Within PBEsol, MnIr$_3$Al$_2$ in P$\bar{3}$m1 (90° magnetic spiral) is found to have a mean NN distance of 2.582 Å.

Within r2SCAN, the (11-20) surface of SrIn2N2 in P63/mmc (5.2 Å film) is found to have a mean NN distance of 2.184 Å, a film thickness (nucleus to nucleus) of 3.921 Å and a min. internuclear distance of 2.064 Å.